DFT results

Within DFT-PBEsol, InBi (indium bismuthide) [P4/nmm] is found to have a cell volume V (4 atoms) of 116.2 Å³.
Within SevenNet-0 (machine-learned potential), copper indium antimonide (Cu3In2Sb) [Amm2] is found to have a unit-cell volume of 230.0 Å³ and a number of atoms in the cell of 12.
CuCrS2 (copper chromium disulfide) [R3m] was studied in r²SCAN+rVV10, where its unit cell volume (hexagonal axes) equals 193.7 Å³ and its number of atoms in the cell equals 12.
Within DFT-r2SCAN, Ti4CN [P21/c] is found to have a cell volume V of 152.3 Å³ and a number of atoms in the cell of 12.
Within vdW-DF3-opt2, Ca2IBrF2 [P4mm] is found to have a cell volume of 130.1 Å³ and a number of formula units Z of 1.
palladium cobalt nickel germanide (PdCoNi2Ge2) [P-6m2] was studied in PET-OMat-S (machine-learned potential), where its cell volume equals 76.97 Å³, its number of formula units Z equals 1 and its volume per atom equals 12.83 Å³.
Within DFT-r2SCAN, iron nickel arsenide (Fe3Ni4As4) [I-42m] is found to have a unit cell volume of 332.4 Å³ and a number of formula units Z of 2.
Hf2SSe3 [P3m1] was studied in rev-vdW-DF2, where its unit-cell volume equals 144.2 Å³, its number of formula units Z equals 1 and its volume per atom equals 24.03 Å³.
Within DFT (LDA), TiTe2 [P63/mmc] is found to have a volume of the unit cell (Z = 2) of 151.6 Å³.
Within DFT-r2SCAN, barium zinc antimonide (BaZn2Sb2) [P-3m1] is found to have a unit cell volume (5 atoms) of 145.7 Å³.
Within DFT-PBEsol, NbTi3O8 [P2/m] is found to have a unit-cell volume (12 atoms) of 128.2 Å³.
Within DFT (LDA), Ga4TeSe2S [Pm] is found to have a volume of the conventional unit cell of 197.7 Å³, a number of formula units Z of 1 and a volume per atom of 24.71 Å³.
indium aluminum sulfide (InAlS3) [R3m] was studied in r²SCAN+rVV10, where its volume of the unit cell (hexagonal axes, Z = 3) equals 322.2 Å³ and its volume per atom equals 21.48 Å³.
Within DFT-PBEsol, palladium nickel silicide (Pd3NiSi4) [Pm] is found to have a unit cell volume of 111.1 Å³ and a number of formula units Z of 1.
Hf2N2Se [Immm] was studied in DFT-r2SCAN, where its conventional cell volume equals 173.4 Å³ and its number of formula units Z equals 2.
Within AM05, TiMoN2 [P63/mmc] is found to have a conventional cell volume (Z = 2) of 77.02 Å³.
CaMg4Au2 intermetallic [P42/mnm] was studied in DFT-r2SCAN, where its conventional cell volume equals 306.9 Å³ and its number of atoms in the cell equals 14.
PbSrGe2O6 [P4/mmm] was studied in MACE-MPA-0 (machine-learned potential), where its unit cell volume equals 117.4 Å³ and its number of formula units Z equals 1.
R8 silicon was studied in AM05, where its unit cell volume (hexagonal axes, 24 atoms) equals 423.7 Å³.
zinc-blende ZnSe [F-43m] was studied in PET-OMAD-S (machine-learned potential), where its unit cell volume equals 179.0 Å³ and its number of formula units Z equals 4.
NiAu2Zn4 intermetallic [I4/mmm] was studied in DFT-r2SCAN, where its unit cell volume (Z = 2) equals 213.5 Å³.
Within HSEsol, potassium cadmium phosphide (KCdP) [P4/nmm] is found to have a conventional cell volume of 150.1 Å³, a number of formula units Z of 2 and a volume per atom of 25.01 Å³.
CrP (chromium phosphide) [I41md] was studied in DFT-HSE06, where its cell volume (Z = 4) equals 93.90 Å³.
In4Ga3Sb6As [R3m] was studied in DFT-PBEsol, where its unit cell volume (hexagonal axes, Z = 3) equals 1307 Å³ and its volume per atom equals 31.12 Å³.